{"formula": "zinc-blende GeC", "xc": "r²SCAN", "formation energy from the elements [eV per atom]": 0.37}